First-principles data

compound  symmetry  method  magnitude of the Ga quadrupole coupling constant [MHz]  highest Ga NQR frequency [MHz]
Sr₂Zn₄GaSi₃  P4̄m2, No. 115  DFT-r2SCAN  42.2  21.1